Computed values

NiTi in I4/mmm, #139 by r2SCAN -> E_hull 47 meV/atom, cohesive energy per atom 5.02 eV/atom, electronic density of states at the Fermi level N(EF) 1.02 per eV per atom, γ_band 4.80 mJ/(mol K²), theoretical density 6.60 g/cm^3; vs lab value: NiTi (phase not stated): density 6.5 g/cm³ (296 K, Nitinol 55, 55 wt% Ni)
Cu3Ga4InLa2 in P-4m2, #115 by r2SCAN -> E_hull 15 meV/atom, cohesive energy per atom 3.85 eV/atom, electronic density of states at the Fermi level N(EF) 0.39 per eV per atom, γ_band 9.2 mJ/(mol K²), theoretical density 7.38 g/cm^3
Co4CuGaS8 in F-43m, #216 by r2SCAN -> vibrational entropy at 50 K 13 J/(mol K), vibrational entropy at 100 K 64 J/(mol K), vibrational entropy at 200 K 196 J/(mol K), vibrational entropy at 298 K 307 J/(mol K), vibrational entropy at 600 K 531 J/(mol K), vibrational entropy at 1000 K 704 J/(mol K)
La2MgPtSe5 in P21, #4 by PET-MAD, harmonic, at constant volume, on a structure that the potential relaxed and DFT didn't -> lattice specific heat Cv at 298 K (harmonic phonons, ML potential) 216.0 J/(mol K)
Ca2FeH6 in Fm-3m, #225 by PBEsol -> softest optical mode frequency at q = 0 (negative if unstable) 213.4 cm⁻¹, mean coefficient of linear thermal expansion at T = 300 K 14.34 ppm/°C, Gruneisen gamma at 300 K 1.336, heat capacity Cp at 300 K 105.03 J/(mol K), S(298.15 K) 96.30 J/(mol K)
Au12CuPd3 in P4/mmm, #123 by r2SCAN -> E_hull 9 meV/atom, cohesive energy per atom 3.65 eV/atom, electronic density of states at the Fermi level N(EF) 0.35 per eV per atom, γ_band 13.0 mJ/(mol K²), theoretical density 17.11 g/cm^3, energy of formation including the spin-orbit interaction -0.078 eV/atom
Ga2Zr in I41/amd, #141 by r2SCAN -> E_hull 30 meV/atom, cohesive energy per atom 4.40 eV/atom, electronic density of states at the Fermi level N(EF) 0.33 per eV per atom, γ_band 2.37 mJ/(mol K²), theoretical density 7.22 g/cm^3
Au3Ga2Bi in Pmmn by r2SCAN -> E_hull 39 meV/atom, cohesive energy per atom 3.15 eV/atom, electronic density of states at the Fermi level N(EF) 0.30 per eV per atom, γ_band 4.20 mJ/(mol K²), theoretical density 12.55 g/cm^3, energy of formation including the spin-orbit interaction -0.110 eV/atom
zircon-type AsO4Y in I41/amd, #141 by r2SCAN -> vibrational entropy at 50 K 5.4 J/(mol K), vibrational entropy at 100 K 25.8 J/(mol K), vibrational entropy at 200 K 73.2 J/(mol K), vibrational entropy at 298 K 112.8 J/(mol K), vibrational entropy at 600 K 199.2 J/(mol K), vibrational entropy at 1000 K 271.2 J/(mol K)
Au2CuPd9 in P4/mmm, #123 by r2SCAN -> E_hull 1 meV/atom, cohesive energy per atom 4.03 eV/atom, electronic density of states at the Fermi level N(EF) 1.21 per eV per atom, γ_band 34.1 mJ/(mol K²), theoretical density 12.98 g/cm^3, energy of formation including the spin-orbit interaction -0.062 eV/atom
AuNi5 in C2/m, at 16 GPa by PBEsol+DMFT -> electronic specific heat coefficient Cel/T 102.78 mJ/(mol K²)
Ag2BaGa2Mg2 in R-3m, #166 by r2SCAN -> E_hull 80 meV/atom, cohesive energy per atom 2.70 eV/atom, electronic density of states at the Fermi level N(EF) 0.57 per eV per atom, γ_band 9.31 mJ/(mol K²), theoretical density 5.51 g/cm^3
B6GdH24K3 in P21/c, #14 by r2SCAN -> vibrational entropy at 50 K 61 J/(mol K), vibrational entropy at 100 K 160 J/(mol K), vibrational entropy at 200 K 333 J/(mol K), vibrational entropy at 298 K 469 J/(mol K), vibrational entropy at 600 K 785 J/(mol K), vibrational entropy at 1000 K 1095 J/(mol K)
Al2Au2Cu5 in C2/m, #12 by r2SCAN -> E_hull 76 meV/atom, cohesive energy per atom 3.86 eV/atom, electronic density of states at the Fermi level N(EF) 0.28 per eV per atom, γ_band 6.03 mJ/(mol K²), theoretical density 10.24 g/cm^3, energy of formation including the spin-orbit interaction -0.154 eV/atom
AsCoFe in F-43m, #216 by PBEsol+DMFT -> electronic specific heat coefficient Cel/T 42.00 mJ/(mol K²)
Cs2PtH6 in Fm-3m by r2SCAN -> vibrational entropy at 50 K 52.2 J/(mol K), vibrational entropy at 100 K 99.9 J/(mol K), vibrational entropy at 200 K 157.5 J/(mol K), vibrational entropy at 298 K 199.8 J/(mol K), vibrational entropy at 600 K 297.9 J/(mol K), vibrational entropy at 1000 K 389.7 J/(mol K)